Computed values

Compound  Symmetry  Method  Remark  Result
Nd2Hf2O5S2  I4/mmm  r²SCAN  4f levels left out  energy above the hull (EAH) 0.0 meV per atom; density 6.90 g/cm³; SOC-corrected formation energy -3.389 eV atom⁻¹
Rb3Ce3PaTe8  R-3m  r2SCAN+rVV10  -  energy above the hull (EAH) 17 meV per atom; cohesive energy of the solid 4.35 eV atom⁻¹; density 5.11 g/cm³